Crystal & Symmetry & Case & Functional & Result \\
\hline
Sc$_{5}$Se$_{5}$Si & C2/m, monoclinic & - & r²SCAN & minimum ħω_p over polarizations 2.55 eV; E$_{p}$,mid/E$_{p}$,max of the three principal plasma energies 0.91; solar absorptance of a flat surface 66 %; visible light transmission (VLT) at 200 nm film thickness 0.00 %; localised surface plasmon Q factor (−ε$_{1}$/ε$_{2}$) for 555 nm light 0.00; spectral reflectance at 555 nm 32 % \\
Li2H & Pbcn & - & r2SCAN+rVV10 & minimum ħω_p over polarizations 3.21 eV; E$_{p}$,mid/E$_{p}$,max of the three principal plasma energies 0.98; solar absorptance of a flat surface 46 %; visible light transmission (VLT) at 10 nm film thickness 79 %; localised surface plasmon Q factor (−ε$_{1}$/ε$_{2}$) for 1550 nm light 2.64; spectral reflectance at 1550 nm 82 % \\
Ga$_{2}$O$_{3}$Ta & P-31m, trigonal & - & r2SCAN+rVV10 & minimum ħω_p over polarizations 2.25 eV; E$_{p}$,mid/E$_{p}$,max of the three principal plasma energies 1; solar absorptance of a flat surface 35 %; visible light transmission (VLT) at 10 nm film thickness 72 %; localised surface plasmon Q factor (−ε$_{1}$/ε$_{2}$) for 633 nm light 2.94; spectral reflectance at 633 nm 64 % \\
N$_{5}$Nd$_{4}$Ta & C2/m, monoclinic & - & r²SCAN & minimum ħω_p over polarizations 3.96 eV; E$_{p}$,mid/E$_{p}$,max of the three principal plasma energies 0.91; solar absorptance of a flat surface 52 %; visible light transmission (VLT) at 200 nm film thickness 5 %; localised surface plasmon Q factor (−ε$_{1}$/ε$_{2}$) for 555 nm light 0.00; spectral reflectance at 555 nm 16 % \\
LiSb$_{4}$Te$_{7}$ & P-3m1, trigonal & wavelength: 633, thickness: 10 & r2SCAN+rVV10 & minimum ħω_p over polarizations 1.00 eV; E$_{p}$,mid/E$_{p}$,max of the three principal plasma energies 1; spectral reflectance at 633 nm 61 %; localised surface plasmon Q factor (−ε$_{1}$/ε$_{2}$) for 633 nm light 0.00; CIE L* 83; CIE a* 0.00 \\
Na3CaSi8 & P-3m1 & - & r²SCAN & minimum ħω_p over polarizations 3.29 eV; E$_{p}$,mid/E$_{p}$,max of the three principal plasma energies 1; solar absorptance of a flat surface 63 %; visible light transmission (VLT) at 10 nm film thickness 60 %; localised surface plasmon Q factor (−ε$_{1}$/ε$_{2}$) for 633 nm light 0.00; spectral reflectance at 633 nm 24 % \\
FGe$_{4}$In$_{4}$O$_{13}$ & F-43m, cubic & - & r²SCAN & minimum ħω_p over polarizations 2.46 eV; E$_{p}$,mid/E$_{p}$,max of the three principal plasma energies 1; solar absorptance of a flat surface 80 %; visible light transmission (VLT) at 10 nm film thickness 97 %; localised surface plasmon Q factor (−ε$_{1}$/ε$_{2}$) for 633 nm light 0.00; spectral reflectance at 633 nm 5 % \\
MgN$_{14}$Sc$_{3}$Ti$_{9}$ & R3, rhombohedral & - & r²SCAN & minimum ħω_p over polarizations 3.36 eV; E$_{p}$,mid/E$_{p}$,max of the three principal plasma energies 0.98; solar absorptance of a flat surface 57 %; visible light transmission (VLT) at 10 nm film thickness 57 %; localised surface plasmon Q factor (−ε$_{1}$/ε$_{2}$) for 633 nm light 0.00; spectral reflectance at 633 nm 21 % \\